Simulation summary

At the r2SCAN meta-GGA level, Mg2HfZn6 [Immm] shows a Re(ε) at 633 nm of -14 and an ε2 at 633 nm of 23.
According to r2SCAN meta-GGA, MgPd6Sb2 [C2/m] has a Re(ε) at 633 nm of -5.0 and an ε2 at 633 nm of 11.